PET-OMAD-S (machine-learned potential) run on NbGa2 in P6/mmm finished: volume of the conventional unit cell = 47.05 Å³, number of formula units Z = 1, volume per atom = 15.68 Å³
r2SCAN run on GaZr₃N₂ in P6₃/mmc, no. 194 finished: unit-cell volume (12 atoms) = 176.5 Å³
revPBE run on FeOCl in Pmmn, no. 59 (remark: it relaxed far from the starting structure) finished: unit cell volume (6 atoms) = 131.0 Å³
r²SCAN+rVV10 run on Cs₂NaSn₃Sb₃ in P3m1, no. 156 finished: conventional cell volume (Z = 1) = 338.2 Å³
BEEF-vdW run on Ba₃Mg₃Pd₃Zn₂Cd in Cm, no. 8 finished: unit cell volume = 671.0 Å³, number of formula units Z = 2
HSE06 run on Ag2CdSiSeS3 in Cm finished: unit-cell volume (16 atoms) = 372.6 Å³
PBEsol+SOC run on CsAcF4 in P4/mmm finished: unit-cell volume (Z = 1) = 123.2 Å³
rigid-ion Morse (force field) run on Ca₂Sn₂SiGeO₁₀ in C2, no. 5 finished: unit cell volume = 411.4 Å³, number of atoms in the cell = 32, volume per atom = 12.86 Å³
PBE run on beta-ZrSi in Cmcm finished: cell volume (8 atoms) = 141.7 Å³
r2SCAN run on HgGaSbTe in R3m, no. 160 finished: volume of the conventional unit cell (hexagonal axes, 12 atoms) = 382.9 Å³
r2SCAN run on ZrNbSi₂ in P-1, no. 2 finished: cell volume V (Z = 10) = 665.6 Å³
PBEsol run on Mg₃Cd₃S₅Se in P3m1, no. 156 finished: conventional cell volume (12 atoms) = 228.7 Å³
PBEsol run on InGa₃BSb₅ in R3m, no. 160 finished: cell volume V (hexagonal axes) = 824.0 Å³, number of atoms in the cell = 30
r2SCAN run on SiBO₃F in R3, no. 146 finished: cell volume V (hexagonal axes) = 1521 Å³, number of atoms in the cell = 54
PBEsol+U run on GeSi₂O₆ in C222, no. 21 finished: cell volume V = 262.1 Å³, number of formula units Z = 2
PBE run on NaTl-type LiGa finished: volume of the conventional unit cell = 245.3 Å³, number of formula units Z = 8
PBE+D3(BJ) run on Ga₄N₂PAs in Imm2, no. 44 finished: volume of the unit cell (16 atoms) = 319.8 Å³, volume per atom = 19.99 Å³
PBEsol run on Zr₂NiPt in Pmc2₁, no. 26 finished: unit cell volume = 140.3 Å³, number of formula units Z = 2
PBE run on Zr₃Si₆C₆N₄ in P-3m1, no. 164 finished: volume of the unit cell = 210.3 Å³, number of atoms in the cell = 19, volume per atom = 11.07 Å³
PBE run on CaEuO2 in R-3m finished: unit cell volume (hexagonal axes, Z = 3) = 182.8 Å³
r2SCAN run on BaSrMgMoO6 in F-43m finished: unit cell volume = 512.4 Å³, number of formula units Z = 4
MACE-MPA-0 (machine-learned potential) run on InGa2As3 in R3 finished: cell volume (hexagonal axes) = 929.6 Å³, number of atoms in the cell = 36
r2SCAN run on Hf3CN in R3m finished: cell volume (hexagonal axes, 15 atoms) = 215.5 Å³
HSE06 run on La₂IrRh₂Hg in C2/m, no. 12 finished: volume of the unit cell = 240.1 Å³, number of formula units Z = 2
r²SCAN+rVV10 run on AgCuCdSiTe4 in I-4 finished: unit cell volume (Z = 2) = 467.4 Å³, volume per atom = 29.21 Å³
r2SCAN run on LaTiO₃ in P3m1, no. 156 finished: unit cell volume = 66.21 Å³, number of formula units Z = 1
HSE06 run on Mo₂RuNi in Pmm2, no. 25 finished: unit-cell volume (Z = 1) = 54.38 Å³, volume per atom = 13.59 Å³
HSE06 run on Cu4CoSn2S7 in C2 (remark: not the ground state) finished: unit cell volume (28 atoms) = 563.9 Å³
r2SCAN run on TiTaIrPt in I-4m2, no. 119 finished: conventional cell volume (Z = 2) = 124.2 Å³
r2SCAN run on Zr₆AuSn₂ in P-62m, no. 189 finished: unit-cell volume = 202.1 Å³, number of formula units Z = 1, volume per atom = 22.46 Å³
BEEF-vdW run on YbCl₂ in Pbca, no. 61 finished: cell volume (Z = 8) = 648.0 Å³
SG4 run on Sc4Sb2AsTe in Cmmm finished: unit-cell volume (Z = 2) = 371.8 Å³, volume per atom = 23.24 Å³